Simulation summary

C3H12GaN (R3m); rVV10 (remark: doubtful); unit cell volume (hexagonal axes, Z = 3): 467.9 Å³
Br (I4/mmm); PBEsol+D3(BJ); unit cell volume: 52.87 Å³; number of atoms in the cell: 2; volume per atom: 26.44 Å³
AuRuHf2 (Fm-3m); TM; unit cell volume (Z = 4): 285.6 Å³
Co2FeScSb2 (Pmn21); r2SCAN meta-GGA; unit cell volume: 207.1 Å³; number of atoms in the cell: 12; volume per atom: 17.26 Å³